Computed values

| Formula | Symmetry | System | Method | Number of unpaired electrons in the +2 charge state | Number of unpaired electrons in the 0 charge state | Number of unpaired electrons in the -1 charge state | Number of unpaired electrons in the -2 charge state |
|---|---|---|---|---|---|---|---|
| Cd₄TeSeS₂ | I-42m | V_{Cd} center | r²SCAN+rVV10 with HSE06 band edges | 0.00 | 0.00 | 1 | 0.00 |